First-principles data

[r²SCAN] InAlPAs in Cc: volume of the unit cell (16 atoms) = 386.2 Å³